## Ag2BO2F (Cmcm)
r2SCAN shifted to the HSE06 gap results
calculated absorption onset relative to the band gap: 0.63 eV
absorption threshold for vertical transitions at α = 10 μm⁻¹: 5.13 eV
589 nm absorption coefficient due to k-conserving transitions: 0.00 per μm
ideal solar cell efficiency η (thickness L = 0.5 μm, direct absorption): 2.7 %

## CsAgLaBr6 (C2, monoclinic)
r2SCAN+rVV10 shifted to the HSE06 gap results
calculated absorption onset relative to the band gap: 0.06 eV
absorption threshold for vertical transitions at α = 10 μm⁻¹: 1.32 eV
589 nm absorption coefficient due to k-conserving transitions: 16 per μm
ideal solar cell efficiency η (thickness L = 0.5 μm, direct absorption): 18.7 %

## ottemannite Sn2S3
r2SCAN+rVV10 shifted to the HSE06 gap results
calculated absorption onset relative to the band gap: 0.15 eV
absorption threshold for vertical transitions at α = 10 μm⁻¹: 2.52 eV
589 nm absorption coefficient due to k-conserving transitions: 2.5 per μm
ideal solar cell efficiency η (thickness L = 0.5 μm, direct absorption): 25.3 %

## Sr6Bi3P (P21/c, monoclinic)
r2SCAN+rVV10 shifted to the HSE06 gap results
calculated absorption onset relative to the band gap: 0.20 eV
absorption threshold for vertical transitions at α = 10 μm⁻¹: 1.79 eV
589 nm absorption coefficient due to k-conserving transitions: 22 per μm
ideal solar cell efficiency η (thickness L = 0.5 μm, direct absorption): 23.8 %